BaZn2Sb2 (Pnma) by r²SCAN+rVV10 => lattice vibrational free energy at 50 K 19 meV/atom, lattice vibrational free energy at 100 K 12 meV/atom, lattice vibrational free energy at 200 K -16 meV/atom, lattice vibrational free energy at 298 K -56 meV/atom, lattice vibrational free energy at 600 K -224 meV/atom, lattice vibrational free energy at 1000 K -505 meV/atom
K2Cu(SO4)Cl2 (Pnma) by r2SCAN => lattice vibrational free energy at 50 K 62 meV/atom, lattice vibrational free energy at 100 K 58 meV/atom, lattice vibrational free energy at 200 K 41 meV/atom, lattice vibrational free energy at 298 K 16 meV/atom, lattice vibrational free energy at 600 K -97 meV/atom, lattice vibrational free energy at 1000 K -302 meV/atom
Ag2Cu2TeO6 (#12) by r2SCAN => lattice vibrational free energy at 50 K 59 meV/atom, lattice vibrational free energy at 100 K 55 meV/atom, lattice vibrational free energy at 200 K 42 meV/atom, lattice vibrational free energy at 298 K 21 meV/atom, lattice vibrational free energy at 600 K -82 meV/atom, lattice vibrational free energy at 1000 K -274 meV/atom
SrDy2O4 (#62) by r2SCAN => lattice vibrational free energy at 50 K 51 meV/atom, lattice vibrational free energy at 100 K 49 meV/atom, lattice vibrational free energy at 200 K 37 meV/atom, lattice vibrational free energy at 298 K 16 meV/atom, lattice vibrational free energy at 600 K -88 meV/atom, lattice vibrational free energy at 1000 K -282 meV/atom
C15 YbCo2 by r2SCAN => lattice vibrational free energy at 50 K 25 meV/atom, lattice vibrational free energy at 100 K 20 meV/atom, lattice vibrational free energy at 200 K -2 meV/atom, lattice vibrational free energy at 298 K -36 meV/atom, lattice vibrational free energy at 600 K -184 meV/atom, lattice vibrational free energy at 1000 K -440 meV/atom
BaGe4O9 (P321) by r2SCAN => lattice vibrational free energy at 50 K 75 meV/atom, lattice vibrational free energy at 100 K 73 meV/atom, lattice vibrational free energy at 200 K 64 meV/atom, lattice vibrational free energy at 298 K 48 meV/atom, lattice vibrational free energy at 600 K -35 meV/atom, lattice vibrational free energy at 1000 K -199 meV/atom
Y3Al3Cr2O12 (Ia-3d) by r²SCAN+U => lattice vibrational free energy at 50 K 78 meV/atom, lattice vibrational free energy at 100 K 77 meV/atom, lattice vibrational free energy at 200 K 71 meV/atom, lattice vibrational free energy at 298 K 59 meV/atom, lattice vibrational free energy at 600 K -12 meV/atom, lattice vibrational free energy at 1000 K -161 meV/atom
BeCr2O4 (Pnma) by r²SCAN+U => lattice vibrational free energy at 50 K 90 meV/atom, lattice vibrational free energy at 100 K 90 meV/atom, lattice vibrational free energy at 200 K 86 meV/atom, lattice vibrational free energy at 298 K 77 meV/atom, lattice vibrational free energy at 600 K 19 meV/atom, lattice vibrational free energy at 1000 K -111 meV/atom